Simulation summary

compound	symmetry	functional	valence-band Nv*K* at the HSE06 level	HSE06 hole effective mass along the lightest direction [m_0]	HSE06 hole effective mass along the heaviest direction [m_0]	smallest HSE06-calculated vertical energy distance from the hole band to the next band near the VB edge [eV]	assured hole Fermi surface complexity factor (HSE06)	assured hole density-of-states effective mass (HSE06) [m_0]
Y2AsN3	#8	HSE06	4.8	0.30	2.89	1.57	2.2	1.40